DFT results

crystal & symmetry & case & method & result & experiment \\
\hline
C$_{14}$H$_{14}$N$_4$O$_4$ & P$\bar{1}$, #2 & - & r2SCAN+rVV10 & energy above the convex hull 243 meV per atom; crystal binding energy relative to isolated atoms 4.98 eV/atom; crystal density 1.55 g/cm^3 & - \\
ScZrN & P$\bar{6}$m2, #187 & - & r²SCAN & ω$_p$ (E ∥ a) 2.5 eV; Drude plasma energy ħω_p in the c direction 1.4 eV & - \\
Fe$_8$Co & I4/mmm, #139 & - & r²SCAN & maximum phonon frequency 312 cm-1; phonon band centre 222 cm-1; Debye temperature θ$_D$ from the average phonon frequency 427 K; widest phononic band gap 0 cm-1; vibrational zero-point energy 41.4 meV per atom; specific heat capacity at constant volume c$_V$ (T = 298 K) 0.402 J/(g K) & - \\
InGa$_4$As$_4$Sb & Imm2, #44 & - & PET-MAD-S 1.6 (machine-learned potential) & lowest zone-centre optic mode frequency (negative when imaginary) 50.20 cm-1; orientation-averaged phonon thermal conductivity at 300 K 17.68 W m⁻¹ K⁻¹; direction-averaged lattice contribution to the thermal conductivity at 300 K with every element isotopically pure 17.90 W m⁻¹ K⁻¹ & - \\
SnVSe$_2$ & P$\bar{6}$m2, #187 & - & r²SCAN & reflection dip wavelength λ$_{dip}$ 490 nm; dip reflectivity R$_{dip}$ 39 % & - \\
Ag$_3$Sc$_3$HfSe$_8$ & R$\bar{3}$m, #166 & - & r2SCAN + SOC & hole-band spin splitting 0.00 meV; valence-band spin-splitting constant 0.00 eV Å; spin splitting of the conduction band 0.00 meV; conduction band spin splitting parameter α$_c$ 0.00 eV Å & - \\
InHf2(PO4)3 & R-3c & - & r²SCAN & elastic constant C$_{11}$ 181 GPa; elastic constant C$_{12}$ 90.2 GPa; elastic constant C$_{13}$ 110 GPa; elastic constant C$_{33}$ 200 GPa; elastic constant C$_{44}$ 80.6 GPa; elastic constant C$_{14}$ -14.5 GPa & - \\
Pb2AlNbO6 & Fm-3m & - & SOGGA & lowest zone-centre optic mode frequency (negative when imaginary) 32.12 cm-1; relative permittivity ε$_r$ (electronic contribution, averaged over directions) 6.945; n$_∞$ (orientational average) 2.635; linear birefringence (e-ray index minus o-ray index) 0.000 & - \\
osmium disilicide & Cmce, #64 & - & r²SCAN & average QTAIM charge of Os -1.51 e; average QTAIM charge of Si 0.76 e & - \\
IrPtAl$_2$ & P4/mmm, #123 & - & r²SCAN & computed E$_g$ (with SOC) 0.00 eV & - \\
TaNb2B2 & P4/mbm & - & r²SCAN & formation energy -0.73 eV/atom & - \\
Cs$_2$KInF$_6$ & Fm$\bar{3}$m, #225 & at the lattice parameters of Cs$_2$KNiF$_6$ & r²SCAN & computed min. direct gap 7.286 eV & - \\
Zr$_2$Ti$_2$PbP & I4mm, #107 & - & MACE-MPA-0 (machine-learned potential) & c$_{44}$ 72.67 GPa; Poisson's ratio (Hill) 0.320; aggregate compressional wave velocity V$_P$ 5.303 km s⁻¹; speed of sound (shear waves, polycrystal) 2.729 km s⁻¹; Θ$_D$ (elastic) 340.5 K & - \\
YAuGa & P6$_3$/mmc, #194 & - & r²SCAN & reflectivity (450 nm) 36 %; reflectivity (550 nm) 49 %; reflectivity (633 nm) 56 %; reflectivity (650 nm) 55 % & - \\
Rb$_2$PbW$_3$O$_{12}$ & R$\bar{3}$m, #166 & - & r2SCAN shifted to the HSE06 gap & long-wavelength refractive index 2.16; high-frequency dielectric constant 4.65; n(589 nm) 2.26; long-wavelength birefringence 0.043; birefringence value (Δn) at λ = 589 nm 0.041; reciprocal dispersive power 15 & - \\
cubic Li(110)/tetragonal Ta$_2$Ni(110) stack, lattice match 3 & - & - & r2SCAN+rVV10 & work of separation W$_{sep}$ 2.30 J m-2; shortest interatomic distance across the interface 2.69 angstrom; ΔΦ (film relative to the substrate) -0.660 eV & - \\
FeV$_2$Se$_4$ & Cm, #8 & - & r2SCAN+U and HSE06 & high-frequency dielectric constant 12.4; ionic contribution to the dielectric constant 6.78; refractive index (RI) 3.53; birefringence 0.463; electronic zero-frequency reflectivity R(0) 0.312; electronic polarizability 26.5 Å³ per formula unit & - \\
C$_{13}$H$_{12}$HgN$_8$ & P$\bar{1}$, #2 & - & r2SCAN+rVV10 & average QTAIM charge of Hg 1.03 e; average QTAIM charge of C 0.16 e; average QTAIM charge of N -0.49 e; average QTAIM charge of H 0.07 e & - \\
molybdenum sulfide selenide & P$\bar{6}$m2, #187 & - & r2SCAN+rVV10 & energy above the convex hull 13 meV per atom; crystal binding energy relative to isolated atoms 4.79 eV/atom; crystal density 5.94 g/cm^3 & - \\
SrCaSi & Pnma, #62 & - & r²SCAN & net magnetization 0.00 μB per atom & - \\
PbHf(AsO4)2 & C2/m & - & r²SCAN & energy above the convex hull 8 meV per atom; crystal binding energy relative to isolated atoms 5.13 eV/atom; crystal density 6.10 g/cm^3; spin-orbit-corrected formation energy per atom -1.964 eV/atom & - \\
BaCaAu$_2$P$_2$ & P$\bar{3}$m1, #164 & - & r²SCAN & DOS at E$_F$ 0.080 per eV per atom & - \\
(Ga$_x$B$_{1-x}$)$_2$Se$_3$ (x = 0.75) & Cc, #9 & chemically disordered alloy & r²SCAN & heat of mixing 26.4 meV per atom; regular-solution interaction parameter 0.352 eV per shared site; crystal density 4.98 g/cm^3; excess volume relative to Vegard's law 0.5 % & - \\
MgCu2-type lanthanum dialuminide & - & - & r2SCANh & rigidity modulus μ of the isotropic aggregate 49.4 GPa; isotropic modulus of elasticity E 120 GPa; Poisson coefficient ν in the isotropic approximation 0.220; c$_{11}$ 152 GPa; c$_{12}$ 31.6 GPa; c$_{13}$ 31.6 GPa & C11 = 144 GPa \\